With r2SCANh, we obtain for BaZrSb2O6 in #164 (remark: without LO-TO splitting) a highest phonon wavenumber at q = 0 (without LO–TO splitting) of 881 1/cm.